DFT results

| Crystal | Space group | Case | Functional | Result |
|---|---|---|---|---|
| PtPd5As | P4/mmm | neutral Pd vacancy (11-fold site), 28-atom cell | HISS | density of states within about 0.4 eV of the Fermi level 0.416 states/eV per atom |
| L12 TiPt3 | - | Mo(Ti) defect, 1 out of 8 | DFT-PBEsol | density of states within about 0.4 eV of the Fermi level 0.834 states/eV per atom; spin polarisation near the Fermi level 11.21 %; net spin moment of the cell 1.81 μB; largest spin moment on one atom 0.899 μB |
| platinum copper silver antimonide Pt4Cu3AgSb8 | P-3m1, #164 | - | DFT-r2SCAN | density of states within about 0.4 eV of the Fermi level 0.353 states/eV per atom |
| YScCSe | P63mc, #186 | - | HSE12 | density of states within about 0.4 eV of the Fermi level 0.010 states/eV per atom |
| TaNbCo8Al2 | P3m1 | neutral Co-on-Al antisite (next to 3 Al, 12 Co and 1 Nb), 36-atom cell | DFT-PBEsol | density of states within about 0.4 eV of the Fermi level 1.270 states/eV per atom; spin polarisation near the Fermi level -16.51 %; net spin moment of the cell 13.39 μB; largest spin moment on one atom 1.330 μB |
| manganese germanide Mn2Ge | P63/mmc, #194 | Pt(Mn) defect (11-fold site), 1 out of 24 | DFT-PBEsol | density of states within about 0.4 eV of the Fermi level 0.922 states/eV per atom; spin polarisation near the Fermi level -11.64 %; net spin moment of the cell 46.2 μB; largest spin moment on one atom 2.269 μB |
| CoPtIr2Ge2Si6 | Pm, #6 | - | optB88-vdW | density of states within about 0.4 eV of the Fermi level 0.297 states/eV per atom |
| Mg6Ga3Si2Ge | C2 | -2.4% biaxial strain in the (001) plane | HISS | density of states within about 0.4 eV of the Fermi level 0.151 states/eV per atom; energy relative to the unstrained cell 11.08 meV/atom; mean in-plane stress, positive in tension -3.740 GPa |